Computed values

r2SCAN+rVV10 run on CaZrBi (space group P4/nmm, No. 129) finished: shear modulus of elasticity = 35.7 GPa, Young's modulus E = 89.5 GPa, Poisson's ratio σ = 0.25, mass density = 6.84 g/cm3, bulk modulus B = 60.5 GPa, universal elastic anisotropy (A_U) = 0.47
r2SCAN+rVV10 run on Zn2P2S6 (space group R-3, No. 148) finished: electron effective mass m* = 0.34 mₑ
r2SCAN shifted to the HSE06 gap run on low-temperature monoclinic BaBiO3 (space group P21/c) finished: static index of refraction (electronic only) = 2.71, optical dielectric constant = 7.35, refractive index at a wavelength of 589 nm = 1.91, optical anisotropy Δn in the long-wavelength limit = 0.086, refractive-index anisotropy at 589 nm = 0.173, direct absorption edge (α = 1 μm⁻¹) = 1.79 eV; vs lab value: BaBiO3 (C2/m): electronic permittivity 5.7
r2SCAN+rVV10 run on Tl4BiF7 (space group C2/m, No. 12) finished: main component V_zz of the EFG tensor at Bi = 19.0 ×10²¹ V/m², η_Q(Bi) = 0.44, magnitude of e²qQ/h at the Bi site = 194 MHz, highest nuclear quadrupole resonance frequency of bismuth = 31.8 MHz
DFT (r2SCAN) run on KCrUO6(NO3) (space group P21/c) finished: energy above the convex hull = 0.0 meV atom⁻¹, E_coh = 5.05 eV per atom, mass density = 3.82 g/cm3, heat of formation with spin-orbit effects included = -1.972 eV per atom
r2SCAN+U run on BiMgMn2O6 (space group R3, No. 146) (remark: metallic, and in good metals electrons carry most of the heat) finished: Pugh's ratio B/G = 3.92, longitudinal wave velocity = 5.65 km/s, shear-wave speed c_s = 2.47 km/s, Debye-averaged speed of sound = 2.78 km/s, Debye temperature = 374 K, minimum phonon thermal conductivity = 1.2 W/(m·K)
r2SCAN+rVV10 run on Nb3Te2Se4 (space group P3m1, No. 156) finished: Se 4p electron count per atom (filled states) = 4.3, E_F-referenced center of mass of the occupied Se 4p partial DOS = -3.05 eV
DFT (PBEsol) run on La4NiPdN4 (space group Cmmm), +3.6% biaxial strain in the (001) plane, other dimensions held finished: DOS near E_F (about ±0.2 eV) = 0.242 states/eV per atom, E_strain = 37.00 meV atom⁻¹, average in-plane stress (σ_xx + σ_yy)/2 (tensile > 0) = 9.005 GPa
r2SCAN+rVV10 run on Pb(100) deposited on WN(0001) finished: W_sep = 2.88 J m-2, shortest interatomic distance across the interface = 2.87 Å, work function difference (Pb minus WN) = -1.49 eV
r2SCAN+rVV10 run on LiYS2 (space group Pmmn, No. 59) finished: mass density = 3.26 g/cm3, E_coh = 5.15 eV per atom
DFT (r2SCAN) run on UAu2Sn (space group I4/mmm, No. 139), 119Sn Mössbauer parameters finished: isomer shift at Sn nuclei (CaSnO3 or SnO2 standard) = 2.02 mm/s, QS(Sn) = -0.66 mm/s, main component V_zz of the EFG tensor at Sn = 7.91 ×10²¹ V/m², η_Q(Sn) = 0.00
r2SCAN+rVV10 run on VOF3 (space group Pca21) finished: energy above the convex hull = 49 meV atom⁻¹, E_coh = 4.93 eV per atom, mass density = 2.95 g/cm3; vs lab value: VOF3 (phase not stated): density 2.459 g/cm³ (293 K, pycnometry)
DFT (PBEsol) run on Ta8Ni3C (space group P422) finished: lowest ω_opt(Γ) (< 0 if imaginary) = -187.9 cm-1
r2SCAN+rVV10 run on CsZnScSe3 (space group Cmcm, No. 63) finished: shortest Zn–Se bond length = 2.41 Å, shortest Sc–Se bond length = 2.74 Å, shortest Cs–Se bond length = 3.59 Å
DFT (r2SCAN) run on La2Pd4CuSn3 (space group P-4m2) finished: interband imaginary permittivity ε″ at 0.5 eV = 84, interband imaginary permittivity ε″ at 0.75 eV = 37, interband imaginary permittivity ε″ at 1 eV = 23, interband imaginary permittivity ε″ at 1.25 eV = 18, interband imaginary permittivity ε″ at 1.5 eV = 14, interband imaginary permittivity ε″ at 2 eV = 13
DFT (r2SCAN) run on Rb4CdSi2O7 (space group P-1) finished: avg. Bader vol. (Rb) = 26.4 Å3, avg. Bader vol. (Cd) = 21.1 Å3, avg. Bader vol. (Si) = 2.9 Å3, avg. Bader vol. (O) = 18.4 Å3
DFT (r2SCAN) run on W2RhPt (space group Pmm2, No. 25) finished: optical absorption per unit volume of a small spherical particle in water between 400 and 700 nm = 8.2 μm²/μm³, optical absorption per unit volume of a small spherical particle in water between 700 and 1350 nm = 4.4 μm²/μm³
r2SCAN with hybrid band edges run on GaN covered by a-Al2Be2O5 (remark: a learned potential made the glass) finished: valence band offset (barrier for holes from GaN into Al2Be2O5) = 1.729 eV
hybrid DFT (HSE06) run on HfO2 (space group Pca21), Al on Hf's site next to Ta on Hf's site (remark: some electrons of Al_Hf–Ta_Hf(-3) may be the host's own) finished: net spin moment at charge -3 = 1 μB
r2SCAN+rVV10 run on Gd5Sb3 (space group P6_3/mcm, No. 193) finished: PDOS(E_F) of gadolinium 5d orbitals per eV per atom of Gd = 0.62, PDOS(E_F) of gadolinium 4f orbitals per eV per atom of Gd = 0.023, PDOS(E_F) of antimony 5s orbitals per eV per atom of Sb = 0.008, PDOS(E_F) of antimony 5p orbitals per eV per atom of Sb = 0.053
rev-vdW-DF2 run on Hf2PdAg (space group P4/mmm, No. 123) finished: cell volume per atom = 18.8 Å³ per atom
DFT (r2SCAN) run on Mg3MnRh4 (space group Pmmm) finished: highest spin moment in any atom-centred sphere = 3.75 μB
r2SCAN+U run on Ba4FeTaO8 (space group Cmmm, No. 65), at a temperature of 300 K finished: κ_L along a in a single 100 nm grain = 3.6 W/(m·K), κ_L ∥ b (within one 100 nm grain) = 2.1 W/(m·K), lattice thermal conductivity κ_L of an individual 100 nm crystallite along the c axis = 3.4 W/(m·K)
DFT (r2SCAN) run on Zr4CoAg (space group P4/mmm) finished: Zr 4d electron count per atom (filled states) = 3.1, E_F-referenced center of mass of the occupied Zr 4d partial DOS = -1.51 eV, Co 3d electron count per atom (filled states) = 7.8, E_F-referenced center of mass of the occupied Co 3d partial DOS = -2.28 eV, Ag 4d electron count per atom (filled states) = 9.7, E_F-referenced center of mass of the occupied Ag 4d partial DOS = -5.33 eV